Calculated properties

Task: estimate the r2SCAN+U result for F6Li2Na2Ni [P-31m, trigonal].
Answer: magnetisation 0.20 T

Q: What does r²SCAN give for Zr6VGa2 [P-62m]?
A: The magnetisation is 0.044 T and the spin polarisation at Fermi level is -4 %.

Task: estimate the r2SCAN+U result for Mg7NiO16Si4 [P-1, triclinic].
Answer: magnetisation 0.081 T

Q: What does r2SCAN+rVV10 give for Eu(OH)2Br [P21/m]?
A: The magnetisation is 0.91 T and the spin polarisation at Fermi level is 74 %.

Task: estimate the r²SCAN result for Fe3NiRh2 [Cmmm, orthorhombic].
Answer: magnetisation 1.89 T and spin polarisation at Fermi level -75 %

Task: estimate the r²SCAN result for AmB4O7 [Pmn21, orthorhombic].
Answer: magnetisation 0.80 T

Q: What does r²SCAN give for Au3CoY4 [P4/mmm, tetragonal]?
A: The magnetisation is 0.061 T and the spin polarisation at Fermi level is 8 %.

Task: estimate the r2SCAN+U+rVV10 result for Cl8Co4Cs [P3, trigonal].
Answer: magnetisation 0.18 T

Q: What does r²SCAN give for Mn4FeC2 [C2]?
A: The magnetisation is 0.57 T and the spin polarisation at Fermi level is 19 %.

Task: estimate the r2SCAN+U result for LuMnO3 [Pnma].
Answer: magnetisation 0.85 T

Q: What does r²SCAN give for Sc5Sn6Ti5 [Amm2, orthorhombic]?
A: The magnetisation is 0.18 T and the spin polarisation at Fermi level is -17 %.

Q: What does r2SCAN+U give for CeMo2O9Sb [C2/c, monoclinic]?
A: The magnetisation is 0.053 T.

Q: What does r2SCAN+U+rVV10 give for Cl8CsMnSn2 [P-1, triclinic]?
A: The magnetisation is 0.13 T.

Task: estimate the r²SCAN result for Ba2Be2O6Pu [R-3m, rhombohedral].
Answer: magnetisation 0.29 T

Task: estimate the r2SCAN+rVV10 result for Rb3NaSc2Cl9 [P-3m1].
Answer: magnetisation 0.029 T and spin polarisation at Fermi level 100 %

Q: What does r2SCAN+rVV10 give for BaBr6Pa [C2/m, monoclinic]?
A: The magnetisation is 0.038 T.

Q: What does r2SCAN+U give for CrF6KTl2 [Fm-3m, cubic]?
A: The magnetisation is 0.21 T.

Task: estimate the r²SCAN result for MgSi2Sr6 [Immm, orthorhombic].
Answer: magnetisation 0.010 T and spin polarisation at Fermi level 1 %

Q: What does r²SCAN give for F4O2PuTl2 [C2/m, monoclinic]?
A: The magnetisation is 0.15 T.

Task: estimate the r²SCAN result for V3Zn4 [P21/m, monoclinic].
Answer: magnetisation 0.009 T and spin polarisation at Fermi level 8 %

Task: estimate the r2SCAN+rVV10 result for AsCl2Pu2 [P-3m1, trigonal].
Answer: magnetisation 0.94 T and spin polarisation at Fermi level 100 %

Task: estimate the r²SCAN result for BiMnPt5 [P4/mmm, tetragonal].
Answer: magnetisation 0.45 T and spin polarisation at Fermi level 6 %

Task: estimate the r2SCAN+U result for Mn2Na6O15V4 [P2/c, monoclinic].
Answer: magnetisation 0.34 T

Q: What does r²SCAN give for WCr2Ga [P4/mmm]?
A: The magnetisation is 0.61 T and the spin polarisation at Fermi level is -60 %.

Task: estimate the r2SCAN+rVV10 result for ClIOPa [R3m, rhombohedral].
Answer: magnetisation 0.12 T and spin polarisation at Fermi level 100 %

Task: estimate the r²SCAN result for LaNbY [P4/nmm, tetragonal].
Answer: magnetisation 0.053 T and spin polarisation at Fermi level 34 %

Task: estimate the r²SCAN result for RbPu2F8 [C2/m].
Answer: magnetisation 0.61 T and spin polarisation at Fermi level 100 %

Task: estimate the r2SCAN+U result for FMn3O12Sr5 [P63/m, hexagonal].
Answer: magnetisation 0.22 T

Q: What does r2SCAN+rVV10 give for Ag2Cl6Rh [R-3, rhombohedral]?
A: The magnetisation is 0.058 T and the spin polarisation at Fermi level is -85 %.

Q: What does r²SCAN give for NpOSe [P4/nmm]?
A: The magnetisation is 0.66 T and the spin polarisation at Fermi level is 92 %.

Task: estimate the r2SCAN+U result for C4Ca2FeMgO12 [P-1, triclinic].
Answer: magnetisation 0.22 T

Q: What does r2SCAN+U give for CuMg6CoO8 [P4/mmm]?
A: The magnetisation is 0.16 T and the spin polarisation at Fermi level is 87 %.